Calculated properties

AuGa₄ (space group Ccce)
functional: r²SCAN
cell volume (20 atoms): 368.4 Å³

YAuS₂ (space group P2/m)
functional: r²SCAN
cell volume (8 atoms): 187.6 Å³
volume per atom: 23.44 Å³

IrNb₁₅S₃₂ (space group P1)
functional: r²SCAN+rVV10
cell volume: 945.1 Å³
number of atoms in the cell: 48

GeSi8C9 (space group I-4m2)
functional: r²SCAN+rVV10
cell volume: 376.9 Å³
number of atoms in the cell: 36

AuGeSb₂Se₅ (space group P2/m)
functional: r²SCAN+rVV10
cell volume (18 atoms): 466.9 Å³

InGa2AlO6 (space group Cm)
functional: GGA-PBEsol
cell volume: 223.2 Å³
number of formula units Z: 2

YNiGe₃ (space group Cmmm)
functional: r²SCAN
cell volume: 357.2 Å³
number of atoms in the cell: 20

Os₁₅PdSi₁₆ (space group R3)
functional: r²SCAN
cell volume (hexagonal axes, 96 atoms): 1293 Å³

CrAuTe₄ (space group P2/m)
functional: PET-OMat-S (machine-learned potential)
remark: not the ground state
cell volume: 170.5 Å³
number of formula units Z: 1

Sc₂CuGa₃ (space group Pmm2)
functional: r²SCAN
cell volume (Z = 1): 102.1 Å³
volume per atom: 17.01 Å³

Al₃NP₂ (space group P3m1)
functional: r²SCAN
cell volume (6 atoms): 101.1 Å³

C6H10INO2 (space group P-1)
functional: HSE06+D3
cell volume (Z = 2): 406.0 Å³

InScB2N4 (space group I-42m)
functional: LDA
cell volume: 149.1 Å³
number of formula units Z: 2
volume per atom: 9.321 Å³

Ag2HgSiSe2Te2 (space group Aem2)
functional: GGA-PBEsol
cell volume: 892.4 Å³
number of atoms in the cell: 32

RuRh₄Ga₅ (space group P4/m)
functional: r²SCAN
cell volume: 134.9 Å³
number of atoms in the cell: 10

MgTaN₂ (space group R3̄m)
functional: r²SCAN+SOC
cell volume (hexagonal axes): 124.3 Å³
number of formula units Z: 3

Cd₂HgS₂Se (space group P1)
functional: LDA
cell volume: 249.2 Å³
number of formula units Z: 2

TaAl (space group Pm3̄m)
functional: MACE-MPA-0 (machine-learned potential)
cell volume (2 atoms): 34.09 Å³

ZrGe3Si2N8 (space group Pm)
functional: MACE-MPA-0 (machine-learned potential)
cell volume (14 atoms): 178.7 Å³

SrGe2 (space group P-3m1)
functional: vdW-DF-cx
cell volume (Z = 1): 74.52 Å³

Zr₃V₂HgPb₃ (space group P6₃/mcm)
functional: GGA-PBE
cell volume: 383.9 Å³
number of formula units Z: 2

Lu2Sc2InN5 (space group R3m)
functional: r²SCAN+D3(BJ)
cell volume (hexagonal axes): 367.8 Å³
number of atoms in the cell: 30
volume per atom: 12.26 Å³

Pb₄As₂O (space group I4mm)
functional: r²SCAN
cell volume: 370.9 Å³
number of formula units Z: 2

Bi₂As₂STe₅ (space group R3m)
functional: r²SCAN+rVV10
cell volume (hexagonal axes): 895.7 Å³
number of atoms in the cell: 30

Ac2NiO4 (space group I4/mmm)
functional: r²SCAN+U
cell volume: 204.3 Å³
number of atoms in the cell: 14
volume per atom: 14.59 Å³

NaTaN2 (space group R-3m)
functional: GGA-PBEsol
cell volume (hexagonal axes): 141.9 Å³
number of atoms in the cell: 12

Li₂MnSiSe₄ (space group I4̄2m)
functional: r²SCAN
cell volume (Z = 2): 369.7 Å³
volume per atom: 23.11 Å³

gold monoiodide (AuI) (space group F4̄3m)
functional: r²SCAN+rVV10
cell volume: 263.3 Å³
number of atoms in the cell: 8

ScCuIn (space group F4̄3m)
functional: WC
cell volume (12 atoms): 236.9 Å³
volume per atom: 19.75 Å³

MgPd₅Al₄ (space group P4/mmm)
functional: r²SCAN+D3(BJ)
cell volume: 142.7 Å³
number of atoms in the cell: 10

SbPSe (space group P4/nmm)
functional: HSE
remark: doubtful: it relaxed to a cell whose proportions differ from the given one's by over 8%
cell volume (Z = 2): 143.0 Å³

KLiMgO₂ (space group C2/m)
functional: HSE
cell volume (Z = 4): 260.1 Å³